DyP (Fm-3m) by r2SCAN meta-GGA -> spectral reflectance R(λ) at 450 nm 33 %, spectral reflectance R(λ) at 550 nm 34 %, spectral reflectance R(λ) at 633 nm 36 %, spectral reflectance R(λ) at 650 nm 37 %
Tl2BaNp3O12 (#166) by r2SCAN meta-GGA -> saturation magnetic polarisation J_s 0.036 T, spin polarisation P(E_F) 100 %
TeSeO6 (#148) by HSE06 hybrid DFT -> computed band gap 2.64 eV
Fe3Ni2 (#123) by r2SCAN meta-GGA (remark: has imaginary modes; without LO-TO splitting) -> top zone-centre optical mode 304 cm^-1
BiAsTeSe2 (R3m) by r2SCAN+rVV10 -> G-modulus 22.4 GPa, Young's modulus E 55.3 GPa, transverse contraction ratio 0.24, density ρ 6.81 g/cm3, bulk modulus of elasticity 31.1 GPa, universal anisotropic index 1.8
V2Fe3Al (#123) by r2SCAN meta-GGA -> formation energy -0.14 eV per atom
La2Zr2O7 (#227), free holes by r2SCAN + spin-orbit coupling -> (PF/τ)_max (300 K) 26 ×10¹⁰ W/(m K² s), (PF/τ)_max (600 K) 30 ×10¹⁰ W/(m K² s), (PF/τ)_max (900 K) 29 ×10¹⁰ W/(m K² s)
Fe8VS8 (#225) by r2SCAN meta-GGA -> maximum on-site magnetic moment 3.14 μ_B, saturation magnetic polarisation J_s 0.00 T, absolute DOS spin polarization at E_F 0.00 %, ferromagnetic stabilization energy relative to the lowest competing magnetic order -127 meV per magnetic atom